Computed values

At the r2SCAN+rVV10 level, monoclinic HgCdAs₄O₁₂(011) surface [No. 12] (remark: about 0.3 eV less on a face of like energy) shows a surface ionisation energy I at the semilocal level of 7.87 eV and a CBM depth below vacuum (semi-local functional) of 6.00 eV. According to r2SCAN+rVV10, 6H-SiC(112̄0) surface (atoms: as cut, against: water) has a surface ionisation energy I at the semilocal level of 5.99 eV and a CBM depth below vacuum (semi-local functional) of 3.63 eV. As measured, SiC (6H, P63mc) has a surface electron affinity of 3.7 eV (300 K). As measured, SiC (phase not stated) has a surface ionisation energy of 6.46 eV (p-type; sum of electron affinity and band gap). At the r2SCAN+rVV10 level, tetragonal RbPb₂I₅(001) surface [No. 140] (against: water) (remark: about 1.4 eV more on a face of like energy) shows a surface ionisation energy I at the semilocal level of 5.21 eV and a CBM depth below vacuum (semi-local functional) of 2.94 eV. At the r2SCAN+rVV10 level, monoclinic Cs₃Na₂GeAs₃(001) surface [No. 12] shows a surface ionisation energy I at the semilocal level of 1.81 eV and a CBM depth below vacuum (semi-local functional) of 0.77 eV. At the r2SCAN+rVV10 level, tetragonal Zn₃WO₆(104) surface [No. 121] shows a surface ionisation energy I at the semilocal level of 7.39 eV and a CBM depth below vacuum (semi-local functional) of 5.11 eV.